Computed values

InSc2RbS4 (P-6m2, No. 187) by r2SCAN + SOC -> valence-band spin splitting Δv 0.00 meV, CB spin splitting 0.00 meV, linear spin-splitting coefficient of the conduction band 0.07 eV Å
Ca2PF (Pmmn, No. 59) by PBEsol+D3 (remark: without LO-TO splitting) -> ω_max(Γ) 367 cm^-1